{"compound": "Y5As4P", "space_group": "I4/m", "method": "DFT-r2SCAN", "remark": "metallic, and in good metals electrons carry most of the heat", "electronic thermal conductivity κe at 300 K estimated using the Wiedemann-Franz law [W m-1 K-1]": 19, "B/G": 1.43, "longitudinal acoustic velocity [km s⁻¹]": 5.52, "vt [km s⁻¹]": 3.32, "average sound velocity [km s⁻¹]": 3.67, "Debye temperature θD [K]": 377, "minimum lattice contribution to the thermal conductivity [W m-1 K-1]": 0.81}
{"compound": "Y8S7", "space_group": "No. 225", "method": "DFT-r2SCAN", "shear modulus [GPa]": 45.6, "modulus of elasticity [GPa]": 117, "lateral contraction ratio ν": 0.28, "density [g cm⁻³]": 4.66, "bulk modulus (K) [GPa]": 90.5, "AU": 1.6}
{"compound": "Er6Cu16Al7", "space_group": "Fm-3m", "method": "DFT-r2SCAN", "ε2 at 0.5 eV excluding the intraband (Drude) term": 120, "ε2 at 0.75 eV excluding the intraband (Drude) term": 78, "ε2 at 1 eV excluding the intraband (Drude) term": 55, "ε2 at 1.25 eV excluding the intraband (Drude) term": 38, "ε2 at 1.5 eV excluding the intraband (Drude) term": 24, "ε2 at 2 eV excluding the intraband (Drude) term": 14}
{"compound": "non-crystalline Ga2O3", "system": "point defect K_i, average over sites", "method": "DFT-HSE06", "remark": "this method failed its lab check; a learned potential made the glass; only 2 of 6 sites gave a value", "(0/+1) thermodynamic transition level above the valence band edge [eV]": 4.16, "(0/+1) thermodynamic transition level below the conduction band edge [eV]": -0.48}
{"compound": "maldonite (Au2Bi)", "method": "DFT-r2SCAN", "DOS at the Fermi level (SOC included) [per eV per atom]": 0.25}
{"compound": "Ca2PtAl4Ge2", "space_group": "No. 139", "method": "DFT-r2SCAN", "N_3d(EF) of Ca in states/(eV·Ca atom)": 0.38, "N_5d(EF) of Pt in states/(eV·Pt atom)": 0.063, "N_3p(EF) of Al in states/(eV·Al atom)": 0.052, "N_4s(EF) of Ge in states/(eV·Ge atom)": 0.010, "N_4p(EF) of Ge in states/(eV·Ge atom)": 0.16}
{"compound": "YZr2In", "space_group": "No. 123", "method": "DFT-r2SCAN", "electric field gradient Vzz at In [×10²¹ V/m²]": 0.18, "EFG asymmetry parameter η at the In site": 0.00, "magnitude of the In quadrupole coupling constant [MHz]": 3.32, "highest zero-field quadrupole resonance frequency of the In nuclei [MHz]": 0.553}
{"compound": "TiRu3O8", "space_group": "No. 71", "method": "r²SCAN+DMFT at 600 K", "magnetic-ion character at the poorer band edge in DMFT, set to 0 if gapless or if a wide band determines the gap [%]": 0.00}
{"compound": "CaScPuO6", "space_group": "No. 163", "method": "r²SCAN+U", "cell volume per atom [Å³/atom]": 14.0}
{"compound": "C6H15Cu6NS5", "space_group": "No. 2", "method": "r²SCAN+rVV10", "electric field gradient Vzz at N [×10²¹ V/m²]": -5.85, "EFG asymmetry parameter η at the N site": 0.13, "magnitude of the N quadrupole coupling constant [MHz]": 2.89, "highest zero-field quadrupole resonance frequency of the N nuclei [MHz]": 2.26}
{"compound": "Ru4CuAl5", "space_group": "P4/mmm", "method": "PET-OMat-S (machine-learned potential)", "cell volume per atom [Å³/atom]": 13.5}
{"compound": "Co6NiPd", "space_group": "No. 225", "method": "DFT-r2SCAN", "bulk elastic modulus [GPa]": 203}
{"compound": "CoPtNi2Al4", "space_group": "No. 107", "method": "DFT-r2SCAN", "C33 [GPa]": 201.8, "C44 [GPa]": 125.0, "Poisson's ratio (Hill)": 0.353, "polycrystalline longitudinal sound velocity [km s⁻¹]": 5.759, "transverse acoustic velocity vT in polycrystalline form [km s⁻¹]": 2.743, "elastic Debye temperature θD [K]": 397.4}
{"compound": "Na2CoCl2F2", "space_group": "No. 12", "method": "r²SCAN+U", "effective DOS Nv (T = 300 K) [cm^-3]": 6.9e+20, "splitting between the top valence band and the next same-spin band [eV]": 0.16, "splitting between the highest spin-up and highest spin-down valence states [eV]": 0.21}
{"compound": "TaTe2–c-BN(110) interface", "method": "r²SCAN with HSE06 band edges", "remark": "this method failed its lab check", "φBn [eV]": 2.73, "φBp [eV]": 3.05}
{"compound": "Sc8C4N", "space_group": "No. 166", "method": "DFT-r2SCAN", "electronic DOS at the Fermi energy [per eV per atom]": 0.21}
{"compound": "Sr3Te2Se", "space_group": "Immm", "system": "at 600 K", "method": "r²SCAN+rVV10", "lattice thermal conductivity (kL) [W m-1 K-1]": 2.8, "isotopically pure lattice thermal conductivity [W m-1 K-1]": 2.9, "lattice thermal conductivity at a grain size of 100 nm [W m-1 K-1]": 2.2, "thermal diffusivity α (lattice only) [mm²/s]": 2.4, "heat capacity at constant volume (Cv) [MJ/(m³ K)]": 1.18, "Cv-weighted anharmonic phonon linewidth as % of frequency": 2.9}
{"compound": "Li2TcBr6", "space_group": "No. 148", "method": "r²SCAN+rVV10", "⟨V_Bader⟩(Li) [Å³]": 3.7, "⟨V_Bader⟩(Tc) [Å³]": 13.8, "⟨V_Bader⟩(Br) [Å³]": 34.2}
{"compound": "TiAl28", "space_group": "No. 217", "method": "DFT-r2SCAN", "nearest-neighbour spacing d(Al–Al) [Å]": 2.58, "nearest-neighbour Ti–Al distance [Å]": 2.92}
{"compound": "LaYMg2Ag4", "space_group": "No. 166", "method": "DFT-r2SCAN", "ΔSC [meV]": 0.31, "relative spread of the superconducting gap [%]": 53, "London length λL [nm]": 57, "coherence length [nm]": 190, "γ (with electron-phonon mass enhancement) [mJ/(K² mol of formula units)]": 26, "electronic density of states N(EF) for both spin directions [per eV per atom]": 0.78}
{"compound": "(110) Na3LiP2O7 surface", "space_group": "No. 20", "system": "Na termination above O (out of LiO), Li (out of LiO), O and NaPO, from the bulk band edges", "method": "DFT-r2SCAN", "surface ionization potential (IP) [eV]": 5.92}
{"compound": "Ti3ScCo4Ge7", "space_group": "No. 139", "system": "random-alloy phase", "method": "DFT-r2SCAN", "cell volume per atom [Å³/atom]": 14.0}
{"compound": "zircon (ZrSiO4)", "system": "H_i–V_O center", "method": "PBE0", "remark": "the atom fills the vacancy", "association energy (V_O^{0} + H_i^{+1} ⇌ (V_O–H_i)^{+1}, isolated defects minus complex) [eV]": 2.01}
{"compound": "Sr3AgPtO6", "space_group": "No. 167", "method": "DFT-HSE06", "maximum absolute local magnetic moment on Pt (atomic-sphere integration) [μB]": 0.20, "maximum absolute local magnetic moment on Ag (atomic-sphere integration) [μB]": 0.18, "maximum absolute local magnetic moment on O (atomic-sphere integration) [μB]": 0.11}